PtN2O2 [R-3m, No. 166] | rev-vdW-DF2 | volume of the conventional unit cell (hexagonal axes) 205.8 Å³ | number of formula units Z 3
KNaCaSn [F-43m, No. 216] | r²SCAN | volume of the conventional unit cell (Z = 4) 490.9 Å³
Ge3Si3N8 [C2, No. 5] | GGA-PBEsol | volume of the conventional unit cell 291.8 Å³ | number of atoms in the cell 28
Cu2MoSe4 [I-42m, No. 121] | GGA-PBE | volume of the conventional unit cell (Z = 2) 371.8 Å³
hcp Co [P63/mmc] | CHGNet 0.3.0 (machine-learned potential) | volume of the conventional unit cell 21.79 Å³ | number of atoms in the cell 2
Ta4WRu [P4/mmm, No. 123] | r²SCAN | volume of the conventional unit cell 100.9 Å³ | number of formula units Z 1
Sr2SnGe3(PO4)6 [P-1] | r2SCANh | volume of the conventional unit cell 905.8 Å³ | number of formula units Z 2 | volume per atom 12.58 Å³
β-ZrNCl | PET-OMat-S+D3(BJ) (machine-learned potential) | volume of the conventional unit cell (hexagonal axes) 308.6 Å³ | number of formula units Z 6
NaAgSe [F-43m, No. 216] | WC | volume of the conventional unit cell 268.6 Å³ | number of atoms in the cell 12
Cs2Au3 [Immm, No. 71] | r2SCAN+rVV10 | volume of the conventional unit cell (10 atoms) 306.2 Å³
Y2SiBr2 [P-3m1] | r2SCAN+rVV10 | volume of the conventional unit cell (5 atoms) 143.2 Å³ | volume per atom 28.63 Å³
MoSSe [P-6m2, No. 187] | GFN1-xTB (tight binding) (remark: doubtful: it relaxed to a cell whose proportions differ from the given one's by over 8%) | volume of the conventional unit cell (Z = 2) 113.9 Å³